Simulation summary

## alpha-W2LuKO8
r²SCAN results
magnetic moment per formula unit: 0.00 μB

## La3ScGe3 (P-62m)
r²SCAN results
remark: the magnetic order is undecided
total spin moment: 0.24 μB/formula unit

## AlN
r²SCAN results
magnetic moment: 0.00 μB per formula unit

## B2 LuIr (Pm-3m)
GGA-PBE results
total spin moment: 0.00 μB per formula unit

## BaGa2Te4 (I422)
r²SCAN+rVV10 results
net magnetic moment: 0.00 μB per formula unit

## IrOs3 (P6_3/mmc)
GGA-PBE results
total magnetic moment per formula unit: 0.00 μB

## AlNaF4 (Pnma)
r²SCAN results
total spin moment per formula unit: 0.00 μB

## SbICl2 (P-1)
r²SCAN+rVV10 results
magnetic moment: 0.00 μB per formula unit